- Fe<sub>2</sub>Co<sub>5</sub> [C2/m, No. 12]: r²SCAN total magnetic moment per formula unit 14.59 μB
- sodium permanganate (NaMnO<sub>4</sub>) [I4<sub>1</sub>/a, No. 88]: GGA-PBE total magnetic moment per formula unit 0.00 μB
- GdPd<sub>3</sub> [Pm-3m, No. 221]: LAK total magnetic moment per formula unit 7.2 μB
- Zr<sub>4</sub>C<sub>2</sub>O [C2/m, No. 12]: r²SCAN total magnetic moment per formula unit 0.00 μB
- Pd<sub>12</sub>Au<sub>3</sub>Ga [P4/mmm, No. 123]: r²SCAN total magnetic moment per formula unit 0.61 μB
- CuCdAuSiTe4 [I-4]: HSE06+D3 total magnetic moment per formula unit 0.00 μB
- TlY₂N [No. 194]: r²SCAN total magnetic moment per formula unit 0.00 μB
- ScNi4Co [F-43m]: GGA-PBEsol total magnetic moment per formula unit 3.00 μB
- KNb<sub>4</sub>O<sub>4</sub>F<sub>2</sub> [P4/mmm, No. 123]: r²SCAN total magnetic moment per formula unit 0.00 μB
- PdCu<sub>2</sub>Be<sub>3</sub> [P-3m1, No. 164]: r²SCAN total magnetic moment per formula unit 0.00 μB
- TaMoS<sub>3</sub>Te [P3m1, No. 156]: HSE06+D3(BJ) (remark: another spin order may be lower) total magnetic moment per formula unit 0.87 μB
- K<sub>3</sub>Sn<sub>2</sub>O<sub>3</sub>Br [P-3m1, No. 164]: r2SCAN+rVV10 total magnetic moment per formula unit 0.00 μB